{"compound": "TiCrB4", "space_group": "P6/mmm, no. 191", "method": "r²SCAN", "E_above_hull [meV atom⁻¹]": 14, "energy of cohesion [eV per atom]": 6.21, "total density of states (TDOS) at EF [per eV per atom]": 0.29, "γ_band [mJ/(mol K²)]": 4.02, "crystal density [g/cc]": 4.85}
{"compound": "Y6Pd2N", "space_group": "P21/c, no. 14", "method": "r²SCAN", "E_above_hull [meV atom⁻¹]": 25, "energy of cohesion [eV per atom]": 5.02, "total density of states (TDOS) at EF [per eV per atom]": 0.94, "γ_band [mJ/(mol K²)]": 19.89, "crystal density [g/cc]": 5.79}
{"compound": "Mn6OF11", "space_group": "Amm2", "method": "r²SCAN+U", "E_above_hull [meV atom⁻¹]": 33, "total density of states (TDOS) at EF [per eV per atom]": 0.13, "γ_band [mJ/(mol K²)]": 5.8, "crystal density [g/cc]": 4.01}
{"compound": "FeGe2", "space_group": "P4/mmm, no. 123", "method": "r²SCAN", "E_above_hull [meV atom⁻¹]": 179, "energy of cohesion [eV per atom]": 4.00, "total density of states (TDOS) at EF [per eV per atom]": 0.33, "γ_band [mJ/(mol K²)]": 2.37, "crystal density [g/cc]": 7.28, "expt.": "FeGe2 (tetragonal, I4/mcm): density 7.7 g/cm³"}
{"compound": "Ni5PtSe8", "space_group": "F-43m", "method": "r²SCAN", "E_above_hull [meV atom⁻¹]": 41, "energy of cohesion [eV per atom]": 3.85, "total density of states (TDOS) at EF [per eV per atom]": 0.47, "γ_band [mJ/(mol K²)]": 15.5, "crystal density [g/cc]": 7.36, "formation energy E_f calculated with spin–orbit coupling (SOC) [eV per atom]": -0.336}
{"compound": "Ti3S", "space_group": "Cmcm, no. 63", "method": "r²SCAN", "E_above_hull [meV atom⁻¹]": 0.0, "energy of cohesion [eV per atom]": 5.17, "total density of states (TDOS) at EF [per eV per atom]": 0.64, "γ_band [mJ/(mol K²)]": 6.00, "crystal density [g/cc]": 4.86}
{"compound": "Y2Hf5Ir3", "space_group": "Cmc21, no. 36", "method": "r²SCAN", "E_above_hull [meV atom⁻¹]": 38, "energy of cohesion [eV per atom]": 6.86, "total density of states (TDOS) at EF [per eV per atom]": 0.80, "γ_band [mJ/(mol K²)]": 18.8, "crystal density [g/cc]": 12.73, "formation energy E_f calculated with spin–orbit coupling (SOC) [eV per atom]": -0.727}
{"compound": "La3MgNi2", "space_group": "P4/mmm", "method": "r²SCAN", "E_above_hull [meV atom⁻¹]": 80, "energy of cohesion [eV per atom]": 3.95, "total density of states (TDOS) at EF [per eV per atom]": 0.93, "γ_band [mJ/(mol K²)]": 13.14, "crystal density [g/cc]": 6.11}